DFT results

PET-OMat-S (machine-learned potential) run on PtCaSiGe₂ (I4mm, tetragonal) (remark: without LO-TO splitting) finished: highest optical phonon frequency at Γ = 378 cm^-1